compound	space group	functional	result
BaMgRhAl2	#123	r²SCAN	ΔE_hull 84 meV/atom; cohesive energy of the solid 3.78 eV atom⁻¹; electronic DOS g(EF) 0.36 per eV per atom; bare linear specific-heat coefficient γb 4.25 mJ/(mol K²); ρ_calc 4.48 g/cc
TiRhGe	#62	r²SCAN	ΔE_hull 13 meV/atom; cohesive energy of the solid 5.49 eV atom⁻¹; electronic DOS g(EF) 0.79 per eV per atom; bare linear specific-heat coefficient γb 5.58 mJ/(mol K²); ρ_calc 8.20 g/cc
Ba2InGa4Ge3	P-4m2	r²SCAN	ΔE_hull 83 meV/atom; cohesive energy of the solid 3.36 eV atom⁻¹; electronic DOS g(EF) 0.25 per eV per atom; bare linear specific-heat coefficient γb 5.9 mJ/(mol K²); ρ_calc 6.16 g/cc
KTcP	#129	r2SCAN+rVV10	ΔE_hull 16 meV/atom; cohesive energy of the solid 4.17 eV atom⁻¹; electronic DOS g(EF) 0.67 per eV per atom; bare linear specific-heat coefficient γb 4.74 mJ/(mol K²); ρ_calc 3.46 g/cc
SrMg2AuSi	#107	r²SCAN	ΔE_hull 7 meV/atom; cohesive energy of the solid 3.21 eV atom⁻¹; electronic DOS g(EF) 0.37 per eV per atom; bare linear specific-heat coefficient γb 4.35 mJ/(mol K²); ρ_calc 5.23 g/cc; formation energy with SOC -0.563 eV atom⁻¹
Ba2Pd6GaSi	#12	r²SCAN	ΔE_hull 23 meV/atom; cohesive energy of the solid 4.31 eV atom⁻¹; electronic DOS g(EF) 0.36 per eV per atom; bare linear specific-heat coefficient γb 8.4 mJ/(mol K²); ρ_calc 7.84 g/cc
MnAu5Bi	P4/mmm	r²SCAN	ΔE_hull 77 meV/atom; cohesive energy of the solid 3.30 eV atom⁻¹; electronic DOS g(EF) 0.35 per eV per atom; bare linear specific-heat coefficient γb 5.81 mJ/(mol K²); ρ_calc 14.7 g/cc; formation energy with SOC -0.060 eV atom⁻¹
Pd9CuIn2	#123	r²SCAN	ΔE_hull 38 meV/atom; cohesive energy of the solid 4.13 eV atom⁻¹; electronic DOS g(EF) 0.79 per eV per atom; bare linear specific-heat coefficient γb 22.3 mJ/(mol K²); ρ_calc 11.26 g/cc